DFT results

LiScHf2O6 in R3, on the lattice of LiScPb2O6; HSE06; electron effective mass 1.64 m_e
NaDyS2 in #166; r2SCAN (remark: 4f levels left out); convex hull distance ΔE_hull 0.0 meV/atom; theoretical density 4.59 g cm⁻³
α-Al4SiC4, C interstitial (C_i), at the chemical potential limit most favorable to the defect; r2SCAN with HSE06 band edges (remark: further charges may be stable); formation energy at the VBM for charge state +4 1.22 eV; formation energy at the VBM for charge state +3 1.67 eV; formation energy at the VBM for charge state +2 2.15 eV; formation energy at the VBM for charge state +1 2.56 eV; formation energy at the VBM for charge state 0 3.67 eV; formation energy at the VBM for charge state -1 5.04 eV
C4H2O4Pb in #14; r2SCAN+rVV10; electron effective mass 3.00 m_e
LaYAl6 in #160; r2SCAN; L* 83; color coordinate a* -1; b* (CIELAB color) -2; C* 2
interface between TiSi2 and CdZnTe2 (110); r2SCAN with HSE06 band edges (remark: this method failed a lab check: a barrier's change between two contacts on one III–V crystal; this method failed a lab check: a barrier's change between two nitrides or other such compounds on Si or Ge); Schottky barrier to the conduction band 0.65 eV; Schottky barrier to the valence band 0.83 eV
Sn3O4 in P42/mbc; HSE06; computed lowest direct bandgap 2.44 eV; computed SOC-corrected band gap 2.35 eV; computed minimum vertical band gap in the presence of SOC 2.42 eV [lab value: Sn3O4 (phase not stated): optical gap = 2.73 eV (microwave-hydrothermal flower-like microspheres)]
C9H10N4O3 in #2; r2SCAN+rVV10; elastic stiffness C11 18.9 GPa; elastic stiffness C12 6.3 GPa; elastic stiffness C13 13.4 GPa; elastic stiffness C22 29.2 GPa; elastic stiffness C23 8.3 GPa; elastic stiffness C33 17.6 GPa
Ni3Ir in R-3m; r2SCAN; local magnetic moment on Ir 0.44 Bohr magnetons
SrLaAuSeS2 in Cmcm; r2SCAN+rVV10; formation energy from the elements -1.79 eV/atom
Mg2CdZnO4 in I-42m; r2SCAN shifted to the HSE06 gap; long-wavelength index of refraction 1.84; electronic contribution to the dielectric constant 3.38; index of refraction n for 589 nm light 1.90; birefringence in the long-wavelength limit 0.000; birefringence at a wavelength of 589 nm 0.010; ν_d 15
Cmc21 Ge2ON2(110) on R-3c Al2O3(11-23), fit 2; r2SCAN+rVV10; work of separation 1.96 J/m²; minimum interfacial distance 1.78 Å; interface dipole 1.03 eV
YBi2SbO8 in Cmmm; r2SCAN; real part of the dielectric function at 633 nm 4.6; imaginary part of the dielectric constant at a wavelength of 633 nm 0.22
Ta on α-Ga2O3(0001); r2SCAN; interface energy -1.63 J/m²
BeGa2S4 in #82; r2SCAN; convex hull distance ΔE_hull 6 meV/atom; cohesive energy 3.98 eV/atom; theoretical density 3.42 g cm⁻³
amorphous Fe77B13Co10; r2SCAN (remark: a learned potential made the glass); harmonic lattice specific heat C_V at 100 K 0.235 kJ/(kg K); harmonic lattice specific heat C_V at 150 K 0.330 kJ/(kg K); harmonic lattice specific heat C_V at 200 K 0.383 kJ/(kg K); harmonic lattice specific heat C_V at 250 K 0.416 kJ/(kg K); harmonic lattice specific heat C_V at 300 K 0.436 kJ/(kg K); harmonic lattice specific heat C_V at 400 K 0.459 kJ/(kg K)